Formula & Symmetry & Method & Result \\
\hline
Mo₃Ni₂O₈ & No. 186 & r2SCAN+U & pressure coefficient of the highest-frequency mode 3.7 cm-1/GPa; Grüneisen parameter γ_i of the highest-wavenumber mode 0.85; minimum of −∂ln ω_i/∂ln V over modes with ω_i ≥ 50 cm-1 -1.8; K_0 190 GPa \\
Sc₂GeO₅ & No. 15 & DFT (r2SCAN) & pressure coefficient of the highest-frequency mode 4.6 cm-1/GPa; Grüneisen parameter γ_i of the highest-wavenumber mode 0.68; K_0 125 GPa \\
Sn₃F₈ & No. 14 & r2SCAN+rVV10 & pressure coefficient of the highest-frequency mode 4.5 cm-1/GPa; Grüneisen parameter γ_i of the highest-wavenumber mode 0.22; minimum of −∂ln ω_i/∂ln V over modes with ω_i ≥ 50 cm-1 -0.22; K_0 29 GPa \\
ordered Cd₀.₈Zn₀.₂O & No. 160 & DFT (r2SCAN) & pressure coefficient of the highest-frequency mode 6.8 cm-1/GPa; Grüneisen parameter γ_i of the highest-wavenumber mode 1.35; minimum of −∂ln ω_i/∂ln V over modes with ω_i ≥ 50 cm-1 -2.1; K_0 109 GPa \\
MgFeSi2O6 & C2/c & r2SCAN+U & pressure coefficient of the highest-frequency mode 7.3 cm-1/GPa; Grüneisen parameter γ_i of the highest-wavenumber mode 0.82; minimum of −∂ln ω_i/∂ln V over modes with ω_i ≥ 50 cm-1 -0.3; K_0 120 GPa \\
Au2CuAl & Fm-3m & DFT (r2SCAN) & pressure coefficient of the highest-frequency mode 4.0 cm-1/GPa; Grüneisen parameter γ_i of the highest-wavenumber mode 2.79; minimum of −∂ln ω_i/∂ln V over modes with ω_i ≥ 50 cm-1 2.79; K_0 154 GPa \\